Simulation summary

* BiMg8In7Se16S4 (P3m1): HSE06+D3 volume of the unit cell (36 atoms) 867.6 Å³
* ScCo2 (Fd-3m): MACE-MPA-0 (machine-learned potential) unit cell volume (24 atoms) 327.6 Å³